Simulation summary

CuHgPCl (space group C2/m) / r2SCAN+rVV10 / cell volume V (16 atoms): 437.6 Å³
ZnReF6 (space group R-3, no. 148) / HSE06 / cell volume V (hexagonal axes): 338.7 Å³ / number of formula units Z: 3
La4Ir (space group Cmce) / r²SCAN / cell volume V: 721.4 Å³ / number of atoms in the cell: 20
Ta5Mo4Pt (space group P4/mmm, no. 123) / PBEsol / cell volume V: 164.0 Å³ / number of formula units Z: 1
B2 FeAl / PBEsol / cell volume V (2 atoms): 23.03 Å³
BaMg8Cd3S12 (space group P1, no. 1) / r2SCANh / cell volume V (24 atoms): 584.2 Å³ / volume per atom: 24.34 Å³
AuAgCu (space group I4mm, no. 107) / SOGGA11 / cell volume V (6 atoms): 96.24 Å³
Gd2YMg2Si3O11N (space group I-4, no. 82) / r²SCAN / cell volume V (Z = 8): 1792 Å³ / volume per atom: 11.20 Å³
Fe4NiGa2 (space group C2/m) / PBEsol / cell volume V (Z = 2): 160.2 Å³
NaNbN2 (space group R-3m, no. 166) / PBE / cell volume V (hexagonal axes): 145.3 Å³ / number of atoms in the cell: 12
ScAlSi2O7 (space group C2) / MACE-MPA-0 (machine-learned potential) / cell volume V (Z = 2): 236.7 Å³
SrPd2P2 (space group P4/mmm) / PBEsol / cell volume V (Z = 1): 86.81 Å³
Mg3Hg3Se4Te2 (space group P3m1, no. 156) / PET-OMat-S (machine-learned potential) / cell volume V: 370.9 Å³ / number of atoms in the cell: 12 / volume per atom: 30.91 Å³
LiScPdGe (space group F-43m, no. 216) / r²SCAN / cell volume V: 244.7 Å³ / number of atoms in the cell: 16
CoGaF6 (space group R-3, no. 148) / r²SCAN / cell volume V (hexagonal axes, 24 atoms): 279.6 Å³ / volume per atom: 11.65 Å³
MnIr7 (space group Fm-3m, no. 225) / HSE06 (remark: not the ground state; doubtful) / cell volume V: 450.4 Å³ / number of formula units Z: 4 / volume per atom: 14.07 Å³
KCaBrI2 (space group P21/m, no. 11) / PBEsol / cell volume V (10 atoms): 400.3 Å³ / volume per atom: 40.03 Å³
HfNb2MnP2 (space group Pmn21) / PBEsol / cell volume V: 177.2 Å³ / number of atoms in the cell: 12
CsCu2Cl3 (space group Cmcm) / PBEsol / cell volume V: 611.5 Å³ / number of atoms in the cell: 24 / volume per atom: 25.48 Å³
MgTi2Mo (space group P4/mmm, no. 123) / optPBE-vdW / cell volume V (Z = 1): 71.22 Å³
Ba3SiS4O (space group R3m) / PBEsol / cell volume V (hexagonal axes): 738.5 Å³ / number of formula units Z: 3 / volume per atom: 27.35 Å³
In4NSb3 (space group Pmm2, no. 25) / vdW-DF-cx / cell volume V (8 atoms): 236.1 Å³
SrCa2In2N4 (space group C2/c, no. 15) / r²SCAN / cell volume V (Z = 4): 591.8 Å³
CaCoF5 (space group P21/c, no. 14) / r2SCAN+U / cell volume V (28 atoms): 389.2 Å³ / volume per atom: 13.90 Å³